rhombohedral Bi2(CN2)3 (No. 167) by DFT (r2SCAN) => formation energy from the elements 0.23 eV per atom
K3Ni2F7 (I4/mmm) by DFT (r2SCAN) => formation energy from the elements -2.70 eV per atom